## Re₂P/6H-SiC(0001)
r²SCAN results
interface energy: 1.90 J/m²

## Ag/β-Ga₂O₃(100)
r²SCAN results
interface energy: 1.29 J/m²

## TiSi2 on InAlP2(110)
r²SCAN results
interface energy: 1.06 J/m²

## Zr5Si3 on Si(001)
r²SCAN results
interface energy: 0.953 J/m²

## TaPd₂/c-BN(001)
r²SCAN results
interface energy: 4.07 J/m²

## Zr₅Si₃/Si(100), with segregated Cl
r²SCAN results
interface energy: 0.67 J/m²

## Re3B on 6H-SiC(000-1)
r²SCAN results
interface energy: 2.69 J/m²

## Mo/Ga₂AsP(110)
r²SCAN results
interface energy: 1.17 J/m²

## AuZn on Ge(001)
r²SCAN results
interface energy: 0.77 J/m²

## Sb/CdS(0001̄)
r²SCAN results
interface energy: 0.470 J/m²

## RhSn₂/diamond(111)
r²SCAN results
interface energy: 3.70 J/m²

## Sc/Si(111)
r²SCAN results
interface energy: -1.19 J/m²

## VNi₂Ga/ZnSe(001)
r²SCAN results
interface energy: 0.62 J/m²

## VP/AlGaN₂(0001̄)
r²SCAN results
interface energy: 1.50 J/m²

## HfC/ZnO(0001̄)
r²SCAN results
interface energy: -3.29 J/m²

## ZrW₂/O-terminated diamond(100)
r²SCAN results
interface energy: -3.67 J/m²